First-principles data

| formula | space group | case | functional | remark | result |
|---|---|---|---|---|---|
| B4ThV | Cmmm | - | r2SCAN | metallic, and in good metals electrons carry most of the heat | B/G ratio 1.09; longitudinal acoustic velocity 7.55 km s⁻¹; transverse sound velocity 4.84 km s⁻¹; Debye sound velocity vD 5.32 km s⁻¹; Debye temperature 712 K; minimum lattice thermal conductivity 1.9 W m-1 K-1 |
| MnTaZr | Imma | - | r2SCAN | - | cell volume per atom 18.1 Å³/atom |
| C3OTi4 | R-3m | - | r2SCAN | - | G 162 GPa; modulus of elasticity in tension 398 GPa; Poisson's ratio σ 0.23; ρ_calc 5.00 g/cm3; incompressibility K 242 GPa; universal elastic anisotropy index 0.04 |
| AsBi3Ge5O18Pb | P1 | - | HSE06 | - | total magnetic moment per atom 0.00 μ_B/atom |
| Ag2GeS3 | Cc | - | r2SCAN | - | hole conductivity effective mass (directional harmonic mean) 0.513 mₑ |
| Ag2InGaS4 | I-4 | - | r2SCAN | without LO-TO splitting | maximum zone-center phonon frequency (no LO-TO splitting) 343 cm⁻¹ |
| Cl6CsHPu | P1 | - | r²SCAN+U | - | magnitude of the spin contribution to the plutonium magnetic moment in the presence of SOC 3.64 μB; total spin magnetic moment with spin-orbit coupling 3.85 μB per formula unit |
| Se4SnZr | Imm2 | at a temperature of 600 K | r²SCAN+rVV10 | - | Λ_median of heat-carrying phonons 14 nm; v_median of heat-carrying phonons 1.9 km s⁻¹; median relaxation time of heat-carrying phonons 6.5 ps |
| La2O5Zr | Pnma | conduction-band electrons | HSE06 + spin-orbit coupling | - | maximum power factor per unit relaxation time (PF/τ) at room temperature 14 ×10¹⁰ W/(m K² s); maximum power factor per unit relaxation time (PF/τ) at 600 K 25 ×10¹⁰ W/(m K² s); maximum power factor per unit relaxation time (PF/τ) at 900 K 30 ×10¹⁰ W/(m K² s) |
| Pb3Se5Zn2 | R3m | ε_biax = +1% in the (0001) plane | r²SCAN+rVV10 | - | strain perpendicular to the (0001) plane -1.003 % |
| W3Fe3N | Fd-3m | (110) surface, ending in Fe over W2Fe3N | r2SCAN | - | WF 4.04 eV |
| O6SbScTi | P-31c | Cr dopant on a Sc site (CrSc) | HSE06 | - | ε(3+/2+) − Ev 0.28 eV; Ec − ε(3+/2+) 4.16 eV; ε(2+/+) − Ev 0.44 eV; Ec − ε(2+/+) 4.00 eV; ε(+/0) − Ev 0.90 eV; Ec − ε(+/0) 3.54 eV |
| K2PoCl8 | C2/m | - | r²SCAN+rVV10 | - | me* at 16° from the (100) plane normal 2.8 mₑ |
| LiCuMgCrO4 | P2/m | - | r²SCAN+U | - | G 83 GPa; modulus of elasticity in tension 210 GPa |
| HfPd6Pt | P4/mmm | - | r2SCAN | - | bulk modulus B0 197 GPa |
| BSi3Tb5 | P63/mcm | - | r2SCAN | - | ε′(633 nm) 3.2; imaginary part of the dielectric function at 633 nm 15 |
| CrFO4Tl | C2/m | - | r2SCAN | - | electron effective mass me* at 13° from the (001) normal 1.1 mₑ; effective electron mass in the b direction 1.6 mₑ; electron mass 13° off the a-axis 7.4 mₑ |
| Mn7O12 | Im-3 | - | r²SCAN+U | - | imaginary part of the dielectric constant due to interband transitions at 3 eV 6.3; imaginary part of the dielectric constant due to interband transitions at 5 eV 7.1 |
| CN2Zn | I-42d | (110) slab, 12.4 Å slab | HSE06 | - | calculated minimum vertical band gap 4.826 eV |
| EuKS4Si | P21 | - | r2SCAN | - | √⟨u²⟩ per Cartesian component for K at 298 K 0.178 angstrom; √⟨u²⟩ per Cartesian component for Eu at 298 K 0.112 angstrom; √⟨u²⟩ per Cartesian component for Si at 298 K 0.109 angstrom; √⟨u²⟩ per Cartesian component for S at 298 K 0.124 angstrom |
| AsBa2 | I4/mmm | - | r²SCAN+rVV10 | - | G 17.3 GPa; modulus of elasticity in tension 43.3 GPa; Poisson's ratio σ 0.25; ρ_calc 5.23 g/cm3; incompressibility K 28.0 GPa; universal elastic anisotropy index 0.55 |
| Ba2La3Cu2CmO10 | Amm2 | - | r2SCAN | - | hole effective mass along the a axis 4.5 mₑ; hole effective mass along b 6.0 mₑ; hole effective mass along the c axis 21 mₑ |
| MoSe6W2 | P-6m2 | ε_biax = -0.75% in the (0001) plane | HSE06+D3 | - | lattice parameter along the a axis 3.241 angstrom; unit-cell edge length c 20.32 angstrom; ρ_calc 8.426 g/cm3; ⟨dNN⟩ 2.507 angstrom; shortest W–neighbor distance in the first coordination shell 2.510 angstrom; maximum distance from W to its first-shell neighbors 2.510 angstrom |
| Cs2CdZn2O4 | C2/m | - | r2SCAN | - | electric field gradient (EFG) Vzz at zinc nuclei 7.05 ×10²¹ V/m²; (Vxx − Vyy)/Vzz at the Zn site 0.23; absolute value of the nuclear quadrupole coupling constant of zinc 20.8 MHz; frequency of the uppermost Zn NQR line 6.17 MHz |